| crystal | space group | theory | result |
|---|---|---|---|
| rock-salt sodium chloride | Fm$\bar{3}$m | DFT (r2SCAN) | volume of the conventional unit cell (8 atoms) 176.2 Å³; volume per atom 22.02 Å³ |
| tetragonal MgSe$_2$Sn | P4mm | rev-vdW-DF2 | volume of the conventional unit cell 109.3 Å³; number of atoms in the cell 4 |
| rhombohedral Al$_4$IrLaPd$_2$ | R$\bar{3}$m | DFT (r2SCAN) | volume of the conventional unit cell (hexagonal axes) 434.6 Å³; number of atoms in the cell 24 |
| trigonal AuCu$_4$In | P3m1 | DFT (r2SCAN) | volume of the conventional unit cell 87.91 Å³; number of formula units Z 1; volume per atom 14.65 Å³ |
| SnGe3Te4 | C2/m | DFT (r2SCAN) | volume of the conventional unit cell 448.5 Å³; number of formula units Z 2 |
| tetragonal ordered TiFeRhGa$_{0.5}$Al$_{0.5}$ | P$\bar{4}$m2 | PET-OMat-S (machine-learned potential) | volume of the conventional unit cell (8 atoms) 106.4 Å³; volume per atom 13.29 Å³ |
| monoclinic O$_4$ReW | P2$_1$ | DFT (r2SCAN) | volume of the conventional unit cell 131.4 Å³; number of formula units Z 2; volume per atom 10.95 Å³ |
| tetragonal Cd$_2$CuGaTe$_4$ | I$\bar{4}$ | r²SCAN+rVV10 | volume of the conventional unit cell 489.0 Å³; number of formula units Z 2 |